DFT results

Formula  Space group  Theory  Result
NdP<sub>3</sub>O<sub>9</sub>·3H<sub>2</sub>O  No. 174  r²SCAN  electron–LO-phonon coupling constant α<sub>e</sub> 2.77; electron polaron binding energy 174 meV; polaron effective mass m*<sub>p</sub> (electron) 0.93 m_0; effective LO phonon energy ħω_LO 61 meV
Cs<sub>2</sub>HfF<sub>6</sub>  No. 164  r²SCAN  electron–LO-phonon coupling constant α<sub>e</sub> 6.17; effective LO phonon energy ħω_LO 30 meV
Tb<sub>3</sub>WO<sub>6</sub>(BO<sub>3</sub>)  No. 173  r²SCAN  electron–LO-phonon coupling constant α<sub>e</sub> 4.27; electron polaron binding energy 300 meV; polaron effective mass m*<sub>p</sub> (electron) 8.2 m_0; effective LO phonon energy ħω_LO 66 meV
Ba<sub>2</sub>MoO<sub>5</sub>  No. 1  r²SCAN  electron–LO-phonon coupling constant α<sub>e</sub> 10.2; effective LO phonon energy ħω_LO 40 meV
Na<sub>2</sub>O  No. 225  r²SCAN  electron–LO-phonon coupling constant α<sub>e</sub> 1.86; electron polaron binding energy 106 meV; polaron effective mass m*<sub>p</sub> (electron) 0.52 m_0; effective LO phonon energy ħω_LO 56 meV
ZnBeSe<sub>2</sub>  No. 31  r²SCAN  electron–LO-phonon coupling constant α<sub>e</sub> 0.579; electron polaron binding energy 24 meV; polaron effective mass m*<sub>p</sub> (electron) 0.40 m_0; Frohlich coupling strength for holes 0.783; binding energy E<sub>pol</sub> of a hole polaron 33 meV; effective LO phonon energy ħω_LO 42 meV
Bi<sub>3</sub>AuO<sub>6</sub>  No. 10  r²SCAN  electron–LO-phonon coupling constant α<sub>e</sub> 3.16; electron polaron binding energy 116 meV; polaron effective mass m*<sub>p</sub> (electron) 2.4 m_0; effective LO phonon energy ħω_LO 35 meV
SrSi<sub>7</sub>N<sub>10</sub>  No. 7  r²SCAN  electron–LO-phonon coupling constant α<sub>e</sub> 2.63; electron polaron binding energy 121 meV; polaron effective mass m*<sub>p</sub> (electron) 0.79 m_0; Frohlich coupling strength for holes 6.43; effective LO phonon energy ħω_LO 44 meV